First-principles data

Formula	Space group	Functional	Antiferromagnetic ordering temperature in the absence of 4f moments [K]	Mean-field ordering temperature excluding 4f moments [K]	θ_CW without 4f moments [K]	Magnon band width [meV]	Maximum spin-wave velocity [km s⁻¹]	Minimum magnon velocity v_min [km s⁻¹]
Nd2Cu2O5	Pbam	r²SCAN	237	402	-228	368	130	42